According to PET-OMat-S+D3(BJ) (machine-learned potential), orthorhombic TaNbP$_2$ (Imm2) has a volume of the unit cell of 124.4 Å³ and a number of formula units Z of 2.

According to r2SCAN meta-GGA, rhombohedral YHf$_2$ZrN$_4$ (R$\bar{3}$m) has a volume of the unit cell (hexagonal axes, Z = 3) of 296.2 Å³ and a volume per atom of 12.34 Å³.

At the r²SCAN+rVV10 level, RhZn3Sb3 (Cmcm) shows a volume of the unit cell of 581.0 Å³, a number of atoms in the cell of 28 and a volume per atom of 20.75 Å³.

According to DFT (PBE), half-Heusler ZrPdPb (F$\bar{4}$3m) has a volume of the unit cell (Z = 4) of 272.3 Å³.

According to r2SCAN meta-GGA, tetragonal BaMgPF (P4/nmm) has a volume of the unit cell of 177.6 Å³, a number of formula units Z of 2 and a volume per atom of 22.20 Å³.

At the PET-OMat-S (machine-learned potential) level, rhombohedral FeCoC$_2$O$_6$ (R$\bar{3}$) shows a volume of the unit cell (hexagonal axes) of 297.9 Å³ and a number of formula units Z of 3.

At the DFT (PBE) level, TaSbS5 (I4mm) shows a volume of the unit cell of 526.0 Å³ and a number of atoms in the cell of 14.

At the DFT (PBEsol) level, cubic Li$_2$O (Pn$\bar{3}$m) shows a volume of the unit cell of 71.18 Å³, a number of formula units Z of 2 and a volume per atom of 11.86 Å³.

According to DFT (PBEsol), monoclinic LaCuAg$_3$Si$_2$ (Pm) has a volume of the unit cell of 124.1 Å³ and a number of formula units Z of 1.

At the r2SCAN meta-GGA level, monoclinic SiGe (Cm) shows a volume of the unit cell of 341.2 Å³ and a number of formula units Z of 8.

According to r²SCAN+U, K3BiCo2W2O12 (P42/nnm) has a volume of the unit cell of 483.2 Å³ and a number of atoms in the cell of 40.

At the r²SCAN+rVV10 level, hexagonal Zr$_6$AuAl$_2$ (P$\bar{6}$2m) shows a volume of the unit cell of 189.8 Å³ and a number of atoms in the cell of 9.